We ran r²SCAN+rVV10 on I-4 Cu2ZnGeTe4(001) on F-43m AlP(100) and found that its work of separation is 1.24 J/m² and its shortest distance across is 2.22 Å.